Simulation summary

| Compound | Space group | Method | Result | expt. |
|---|---|---|---|---|
| La3Ni2Ga3 | C2/m | r2SCAN | energy above hull (E_hull) 45 meV per atom; cohesive energy E_c 4.29 eV/atom; DOS at the Fermi level 0.69 per eV per atom; bare Sommerfeld coefficient 12.96 mJ/(mol K²); crystal density 6.92 g/cm^3 | - |
| Nb2GaAl | P21/m | r2SCAN | energy above hull (E_hull) 80 meV per atom; cohesive energy E_c 5.20 eV/atom; DOS at the Fermi level 0.25 per eV per atom; bare Sommerfeld coefficient 2.40 mJ/(mol K²); crystal density 7.05 g/cm^3 | - |
| monoclinic Ag2BrCl4 | #12 | r2SCAN+rVV10 | energy above hull (E_hull) 40 meV per atom; cohesive energy E_c 2.33 eV/atom; DOS at the Fermi level 0.34 per eV per atom; bare Sommerfeld coefficient 5.67 mJ/(mol K²); crystal density 4.11 g/cm^3 | - |
| CaZn3Al | I4mm | r2SCAN | energy above hull (E_hull) 56 meV per atom; cohesive energy E_c 2.27 eV/atom; DOS at the Fermi level 0.39 per eV per atom; bare Sommerfeld coefficient 4.60 mJ/(mol K²); crystal density 4.59 g/cm^3 | - |
| hexagonal Y3CuAl3Sn2 | #189 | r2SCAN | energy above hull (E_hull) 30 meV per atom; cohesive energy E_c 4.35 eV/atom; DOS at the Fermi level 0.37 per eV per atom; bare Sommerfeld coefficient 7.92 mJ/(mol K²); crystal density 5.49 g/cm^3; ΔH_f (incl. SOC) -0.621 eV/atom | - |
| YbAlB4 | Cmmm | r2SCAN | energy above hull (E_hull) 0.0 meV per atom; cohesive energy E_c 5.57 eV/atom; DOS at the Fermi level 0.31 per eV per atom; bare Sommerfeld coefficient 4.32 mJ/(mol K²); crystal density 6.80 g/cm^3; ΔH_f (incl. SOC) -0.517 eV/atom | Sommerfeld coefficient = 130.2 mJ/(mol K²) (β) |
| trigonal Y3Te2S | #164 | r2SCAN+rVV10 | energy above hull (E_hull) 70 meV per atom; cohesive energy E_c 5.30 eV/atom; DOS at the Fermi level 0.69 per eV per atom; bare Sommerfeld coefficient 9.72 mJ/(mol K²); crystal density 5.87 g/cm^3; ΔH_f (incl. SOC) -1.772 eV/atom | - |
| BiZnF6 | P-31c | r2SCAN | energy above hull (E_hull) 61 meV per atom; cohesive energy E_c 3.44 eV/atom; DOS at the Fermi level 0.36 per eV per atom; bare Sommerfeld coefficient 6.80 mJ/(mol K²); crystal density 5.58 g/cm^3; ΔH_f (incl. SOC) -2.235 eV/atom | - |
| trigonal Sc4CNS2 | #164 | r2SCAN | energy above hull (E_hull) 43 meV per atom; cohesive energy E_c 6.14 eV/atom; DOS at the Fermi level 0.27 per eV per atom; bare Sommerfeld coefficient 5.20 mJ/(mol K²); crystal density 3.78 g/cm^3 | - |
| triclinic CsMgCo2Br8 | #2 | r2SCAN+U+rVV10 | energy above hull (E_hull) 97 meV per atom; DOS at the Fermi level 0.73 per eV per atom; bare Sommerfeld coefficient 20.6 mJ/(mol K²); crystal density 4.27 g/cm^3 | - |
| monoclinic CrTa2Se4 | #12 | r2SCAN | energy above hull (E_hull) 35 meV per atom; cohesive energy E_c 5.06 eV/atom; DOS at the Fermi level 0.31 per eV per atom; bare Sommerfeld coefficient 5.11 mJ/(mol K²); crystal density 8.74 g/cm^3; ΔH_f (incl. SOC) -0.843 eV/atom | - |
| monoclinic Ba5SrAu5 | #12 | r2SCAN | energy above hull (E_hull) 35 meV per atom; cohesive energy E_c 3.35 eV/atom; DOS at the Fermi level 0.62 per eV per atom; bare Sommerfeld coefficient 16.2 mJ/(mol K²); crystal density 6.77 g/cm^3; ΔH_f (incl. SOC) -0.689 eV/atom | - |
| monoclinic Sc6SbAs2Se3 | #12 | r2SCAN | energy above hull (E_hull) 28 meV per atom; cohesive energy E_c 4.98 eV/atom; DOS at the Fermi level 0.41 per eV per atom; bare Sommerfeld coefficient 11.8 mJ/(mol K²); crystal density 5.05 g/cm^3; ΔH_f (incl. SOC) -1.648 eV/atom | - |
| tetragonal La2CrRh3As4 | #115 | r2SCAN | energy above hull (E_hull) 24 meV per atom; cohesive energy E_c 4.92 eV/atom; DOS at the Fermi level 0.44 per eV per atom; bare Sommerfeld coefficient 10.4 mJ/(mol K²); crystal density 8.23 g/cm^3 | - |
| tetragonal Hf3Mn2Au | #123 | r2SCAN | energy above hull (E_hull) 130 meV per atom; cohesive energy E_c 5.02 eV/atom; DOS at the Fermi level 1.03 per eV per atom; bare Sommerfeld coefficient 14.52 mJ/(mol K²); crystal density 12.81 g/cm^3; ΔH_f (incl. SOC) -0.215 eV/atom | - |
| tetragonal LaNi9Si2 | #141 | r2SCAN | energy above hull (E_hull) 0.0 meV per atom; cohesive energy E_c 5.03 eV/atom; DOS at the Fermi level 0.54 per eV per atom; bare Sommerfeld coefficient 15.1 mJ/(mol K²); crystal density 8.13 g/cm^3 | - |